First-principles data

Q: What does DFT (r2SCAN) give for hexagonal HfZrB4 in P6/mmm?
A: The unit cell volume (6 atoms) is 60.49 Å³.

Q: What does DFT (PBEsol) give for Hf5TaSiC3 in P3m1?
A: The conventional cell volume is 156.0 Å³ and the number of formula units Z is 1.

Q: What does SevenNet-0 (machine-learned potential) give for B2 CoTi in Pm-3m?
A: The volume of the conventional unit cell is 26.43 Å³, the number of formula units Z is 1 and the volume per atom is 13.21 Å³.

Task: estimate the SevenNet-0+D3(BJ) (machine-learned potential) result for trigonal ZrP2O6F2 in P-3m1.
Answer: volume of the conventional unit cell 150.3 Å³ and number of formula units Z 1

Q: What does PET-OMat-S+D3(BJ) (machine-learned potential) give for orthorhombic InAl5P6 in C222?
A: The unit cell volume is 504.5 Å³ and the number of atoms in the cell is 24.

Task: estimate the rSCAN result for monoclinic Pb3S2BrCl in Cm.
Answer: unit cell volume (14 atoms) 453.1 Å³

Q: What does hybrid DFT (HSE06) give for monoclinic BaCuSiTe3 in Pc?
A: The conventional cell volume is 775.7 Å³ and the number of formula units Z is 4.

Task: estimate the DFT (PBEsol) result for rhombohedral Li13Mg3Pd5Ge5Te3 in R3m.
Answer: volume of the conventional unit cell (hexagonal axes, Z = 3) 1441 Å³